Calculated properties

ScSAt in Pmmn; r2SCAN+rVV10; mean Bader charge on scandium atoms 1.83 e; mean Bader charge on sulfur atoms -1.28 e; mean Bader charge on astatine atoms -0.55 e
PbMnSn2Cl8 in P-1; r2SCAN+U+rVV10; magnetization M 0.00 μB per atom
Ce3Pd20Ge6 in Fm-3m; r2SCAN; electronic DOS at the Fermi energy 0.49 per eV per atom
HfZrO4 in Pc, As migration by the interstitial mechanism, ordered ferroelectric, charge -1; HSE06; [0 0 1] migration barrier 0.64 eV